Computed values

HSEsol run on Ag5Pd in P-62m, hexagonal, on the lattice of Ag5In finished: calculated band gap = 0.00 eV
r2SCAN run on Ba3Ga4O9 in P-1, triclinic finished: electron Frohlich coupling = 2.43, electron polaron binding = 112 meV, electron polaron mass = 0.63 m_e, hole Frohlich coupling = 11.4, mean longitudinal polar phonon = 45 meV
r2SCAN+U run on K2BaNpF8 in I-4m2, tetragonal finished: energy above hull = 3 meV/atom, density = 4.77 g/cm³
r2SCAN run on BiSc6Te4 in Cmcm (remark: the magnetic order is undecided) finished: largest atomic moment = 0.33 μB, magnetisation = 0.10 T, size of the spin polarisation at Fermi level = 26 %, lead of parallel spins over the best other order = 1 meV per magnetic atom
r2SCAN+U+rVV10 run on CuPt2F12 in P-1, triclinic finished: states at the Fermi level = 0.49 per eV per atom
PET-MAD-S 1.6 (machine-learned potential) run on Rb2ThAu2Te4 in C2/m, monoclinic finished: lowest optical phonon at the zone centre (negative if imaginary) = 16.26 cm⁻¹
ensemble Monte Carlo (on r2SCAN's valleys corrected by HSE06) run on NaLuMg2Cd4Te8 in P-3m1, bands: hse06, direction: fastest, kelvin: 300, field: 100, length: 50 finished: mean velocity of electrons over their first 50 nm at 100 kV/cm = 1.74 10⁷ cm/s, electron mobility along the field by Monte Carlo = 470 cm²/(V s)
HSE06 run on monoclinic ZrO2 in P21/c, Cl on O's site next to La on Zr's site (remark: the host may rearrange around Cl_O(+3); the host may rearrange around La_Zr(+1)) finished: binding energy (positive if they attract) (Cl_O(+3) + La_Zr(+1) → Cl_O–La_Zr(+4)) = 0.90 eV
PET-OMAD-S (machine-learned potential) run on RbTlBr3 in R-3, rhombohedral, Sn on the Tl site (site 1 of 2), 1 in 6 finished: substitution energy = -0.86 eV
r2SCAN run on FeNi5Al2 in Pbam, orthorhombic finished: nearest neighbours (Fe–Ni) = 2.42 Å, nearest neighbours (Ni–Al) = 2.45 Å
r2SCAN+rVV10 run on Pd2ZrSe3 in P21/m, monoclinic finished: absorption of a small sphere in water (400 to 700 nm) = 10 μm²/μm³, absorption of a small sphere in water (700 to 1350 nm) = 12 μm²/μm³
r2SCAN + spin-orbit coupling run on ZrGeTe3Se in Cmc21, orthorhombic (remark: The undoped crystal's own electrons and holes change the coefficient by 10 μV/K or more up to 10¹⁸ per cm³ at 600 K and up to 10¹⁹ at 900 K, and the second set's often at heavier doping and lower temperature too. Those values hang on the gap, and on giving electrons and holes the same relaxation time. r2SCAN usually makes a gap too narrow. HSE06 gives these bands a gap of 0.84 eV) finished: undoped Seebeck coefficient (c, 300 K) = 85 μV/K, undoped Seebeck coefficient (c, 600 K) = 58 μV/K, undoped Seebeck coefficient (c, 900 K) = 41 μV/K
r2SCAN run on Rb2ZnNp3O12 in C2/m finished: energy above hull = 45 meV/atom, cohesive energy = 5.34 eV/atom, density = 6.07 g/cm³, formation energy with spin-orbit coupling = -2.613 eV/atom
r2SCAN+rVV10 run on P213 RuSi(110) on I41/a BaAu2O4(112) finished: shortest distance across = 1.67 Å
r2SCAN+rVV10 run on CmHBr2 in P63/mmc, hexagonal, at 600 K finished: median free path (heat carriers) = 18 nm, median speed (heat carriers) = 2.0 km/s, median lifetime (heat carriers) = 8.2 ps
r2SCAN + spin-orbit coupling run on FeCoPd4 in P4/mmm, tetragonal finished: spin magnetisation = 0.90 T
r2SCAN run on ScHfZrAl in Pmmm, orthorhombic finished: elastic constant (C44) = 56.6 GPa, elastic constant (C55) = 72.9 GPa, elastic constant (C66) = 64.2 GPa
r2SCAN run on WO3 in Pbcm, orthorhombic finished: calculated least direct gap with spin-orbit coupling = 1.85 eV; vs measured: WO3 (P21/c): smallest direct gap 3.5 eV (direct optical gap, photoelectrochemical)
r2SCAN run on Mg3Ag3Zn2 in Immm, orthorhombic finished: plasma frequency = 7.76 eV, rms Fermi velocity = 13.0 ×10⁵ m/s, resistivity times mean free path = 10.9 ×10⁻¹⁶ Ω m², lowest plasma frequency = 7.46 eV, highest plasma frequency = 8.17 eV, resistivity times mean free path along best axis = 9.95 ×10⁻¹⁶ Ω m²
r2SCAN run on LaNiAlN in P4/nmm, tetragonal finished: states at the Fermi level per eV per atom of its element (La 5d) = 0.34, states at the Fermi level per eV per atom of its element (La 4f) = 0.063, states at the Fermi level per eV per atom of its element (Ni 3d) = 0.45, states at the Fermi level per eV per atom of its element (Al 3p) = 0.28, states at the Fermi level per eV per atom of its element (N 2p) = 0.14
r2SCAN run on CaY2ZrO6 in R3, rhombohedral finished: largest Pockels coefficient = 1.71 pm/V, largest n3r = 13.3 pm/V, largest n3r over the permittivity along the field = 0.89 pm/V
r2SCAN run on PdCu6Ge2 in Immm, orthorhombic finished: interband ε2 (0.5 eV) = 79, interband ε2 (0.75 eV) = 58, interband ε2 (1 eV) = 52, interband ε2 (1.25 eV) = 41, interband ε2 (1.5 eV) = 21, interband ε2 (2 eV) = 14
PET-OMAD-S (machine-learned potential) run on WC-type RuB, +2.4% biaxial strain in the (11-20) plane finished: lowest optical phonon at the zone centre (negative if imaginary) = 487.4 cm⁻¹
r2SCAN+rVV10 run on AgB4O6F in C2, monoclinic finished: isochoric specific heat at 298 K = 0.619 J/(g K)
r2SCAN run on WAl2OF5 in I4mm, tetragonal (remark: doubtful: the average over energy may be far from the value at the Fermi level itself, and can even change the other way) finished: density of states within about 0.2 eV of the Fermi level = 0.594 states/eV per atom
HSE06 run on Ba4AuSbI2 in P2/m, monoclinic finished: sizes of the largest moments within atomic spheres (Au) = 0.15 μB, sizes of the largest moments within atomic spheres (Ba) = 0.12 μB
r2SCAN+U run on Li2CuP2O7 in C2/c, monoclinic finished: energy above hull = 0.0 meV/atom, density = 2.85 g/cm³
evGW0@r2SCAN run on WMo3SSe7 in P3m1, trigonal, at 4.5 GPa finished: calculated band gap = 0.81 eV
r2SCAN+rVV10 run on Ag2HgSnS4(1 1 0) slab in I-42m, tetragonal, terminated by half a layer of Ag, with S beneath finished: surface energy = 0.52 J/m2
r2SCAN + spin-orbit coupling run on Ag3SbS3 in P21/c, electrons finished: Seebeck coefficient at 600 K (doping 1e+18 per cm³) = -666 μV/K, Seebeck coefficient at 600 K (doping 1e+19 per cm³) = -469 μV/K, Seebeck coefficient at 600 K (doping 1e+20 per cm³) = -278 μV/K, Seebeck coefficient at 600 K (doping 1e+21 per cm³) = -108 μV/K
r2SCAN run on Sr2Pt4Si3 in I-4m2, tetragonal finished: states at Fermi level with spin-orbit coupling = 0.58 per eV per atom
PBEsol run on Ca2Al3 in Fdd2, orthorhombic finished: bulk modulus = 47 GPa